DFT results

half-Heusler PtSbTm, Sn-on-Sb substitution / r²SCAN with HSE06 band edges (remark: Its formation energy is below zero at every Fermi level, so either the crystal takes up this defect in bulk, or a competing phase that would limit it isn't listed; 4f levels left out) / trap level Et − Ev (-/0) 0.01 eV / trap depth Ec − Et (-/0) 0.60 eV
monoclinic hafnium oxide (P21/c, No. 14), complex formed by an Al-on-Hf substitution and H at an interstitial site / PBE0 / trap level Et − Ev (0/+) 0.85 eV / trap level Et − Ev (2-/0) 4.82 eV
Mg3WN4 (Pmn21), W on N's site, site 2a at 0 0.83 0.14 / HSE06 (remark: further charges may be stable) / trap level Et − Ev (3-/2-) 4.69 eV / trap depth Ec − Et (3-/2-) 0.13 eV
Al2SiO5 glass, N at an interstitial site, site-averaged / r²SCAN (remark: the same calculation in HSE06 failed its lab check; a learned potential made the glass) / trap level Et − Ev (0/+) 0.97 eV / trap level Et − Ev (-/0) 2.09 eV / trap level Et − Ev (2-/-) 2.33 eV / trap level Et − Ev (2-/0) 2.21 eV
chalcopyrite copper gallium telluride, Te-on-Ga antisite defect / r²SCAN+rVV10 with HSE06 band edges / trap level Et − Ev (0/+) 0.36 eV / trap depth Ec − Et (0/+) 1.03 eV / trap level Et − Ev (-/0) 0.74 eV / trap depth Ec − Et (-/0) 0.65 eV / trap level Et − Ev (2-/-) 1.24 eV / trap depth Ec − Et (2-/-) 0.15 eV
monoclinic BiHO6Se2 (Cc, No. 9), O self-interstitial / DD-RSH-CAM (remark: further charges may be stable) / trap level Et − Ev (2-/0) 3.64 eV / trap depth Ec − Et (2-/0) 2.54 eV
monoclinic GaPSiSr2 (P21/m, No. 11), Si vacancy / HSE06 (remark: further charges may be stable) / trap level Et − Ev (+/2+) 0.39 eV / trap depth Ec − Et (+/2+) 0.05 eV / trap level Et − Ev (0/+) 0.43 eV / trap depth Ec − Et (0/+) 0.01 eV
Ag2HgGeS4 (I-42m), S vacancy / r²SCAN with HSE06 band edges / trap level Et − Ev (0/2+) 0.59 eV / trap depth Ec − Et (0/2+) 0.64 eV
MgTiN2 (R-3m), Ti vacancy / r²SCAN with HSE06 band edges (remark: By its imaginary polar vibration the perfect crystal would distort at 0 K, and these numbers are for the undistorted form) / trap level Et − Ev (4-/2+) 0.43 eV / trap depth Ec − Et (4-/2+) 0.86 eV
As2Se3 (Pnma), interstitial H / HSE06 (remark: The perfect crystal gains by a distortion that a defect or a carrier set off in another calculation, so it is probably unstable at 0 K, and these numbers are for the undistorted form) / trap level Et − Ev (-/+) 1.01 eV / trap depth Ec − Et (-/+) 0.27 eV
cristobalite-like germanium diselenide (I-42d, No. 122), Se vacancy / DD-RSH-CAM / trap level Et − Ev (0/2+) 0.62 eV / trap depth Ec − Et (0/2+) 2.38 eV / trap level Et − Ev (-/0) 1.90 eV / trap depth Ec − Et (-/0) 1.10 eV / trap level Et − Ev (2-/-) 1.98 eV / trap depth Ec − Et (2-/-) 1.02 eV
orthorhombic ordered Mg0.75Hg0.25O (Cmmm, No. 65), Ni-on-Mg substitution / HSE06 / trap level Et − Ev (+/2+) 0.29 eV / trap depth Ec − Et (+/2+) 1.86 eV / trap level Et − Ev (0/+) 0.68 eV / trap depth Ec − Et (0/+) 1.47 eV
orthorhombic Bi2Se3 (Pnma), Nd on Bi's site, site 4c at 0.01 0.25 0.17 / r²SCAN+rVV10 with HSE06 band edges (remark: 4f levels left out) / trap level Et − Ev (0/2+) 0.43 eV / trap depth Ec − Et (0/2+) 1.10 eV
tetragonal YNbO4 (I41/a), interstitial Nb / HSE06 / trap level Et − Ev (3+/5+) 2.83 eV / trap depth Ec − Et (3+/5+) 2.62 eV / trap level Et − Ev (2+/3+) 3.15 eV / trap depth Ec − Et (2+/3+) 2.30 eV / trap level Et − Ev (+/2+) 3.33 eV / trap depth Ec − Et (+/2+) 2.13 eV
brannerite-type magnesium metavanadate (C2/m, No. 12), Si-on-vanadium substitution / r²SCAN with HSE06 band edges / trap level Et − Ev (+/2+) 1.11 eV / trap depth Ec − Et (+/2+) 3.05 eV / trap level Et − Ev (0/+) 1.22 eV / trap depth Ec − Et (0/+) 2.93 eV / trap level Et − Ev (-/0) 1.61 eV / trap depth Ec − Et (-/0) 2.55 eV
chalcopyrite magnesium silicon phosphide, C-on-P substitution / HSE06 (remark: further charges may be stable) / trap level Et − Ev (-/0) 0.33 eV / trap depth Ec − Et (-/0) 1.67 eV